r2SCAN+rVV10 gives RbZnHTe in P2<sub>1</sub>/m a net magnetic moment of 0.00 μB per atom.

r²SCAN predicts that Ti<sub>4</sub>CuGaC<sub>2</sub> in P-6m2 has a net magnetic moment of 0.07 μB per atom.

r2SCAN+rVV10 predicts that C<sub>22</sub>H<sub>26</sub>CuF<sub>6</sub>N<sub>6</sub>O<sub>2</sub>Si in P-1 has a net magnetic moment of 0.02 μB per atom.

r²SCAN predicts that monophosphate tungsten bronze W<sub>4</sub>O<sub>10</sub>(PO<sub>4</sub>) has a net magnetic moment of 0.00 μB per atom.

PBEsol predicts that MnWB in P4/mbm (lattice parameters set to MoWB values) has a net magnetic moment of 0.51 μB per atom.

r²SCAN predicts that PbLaCuS3 in Pnma has a net magnetic moment of 0.00 μB per atom.

r²SCAN predicts that Sc<sub>5</sub>Hf<sub>5</sub>Si<sub>6</sub> in Amm2 has a net magnetic moment of 0.00 μB per atom.

r²SCAN predicts that SrPr3Ir2Ge6 in P6/mmm (remark: 4f moments left out) has a net magnetic moment of 0.00 μB per atom.